orthorhombic I2LiO4Sb3 (Amm2) | GGA-PBEsol | conventional cell volume: 377.2 Å³ | number of atoms in the cell: 20
D024 ZrPd3 (P63/mmc) | GGA-PBE | conventional cell volume: 261.4 Å³ | number of formula units Z: 4 | volume per atom: 16.34 Å³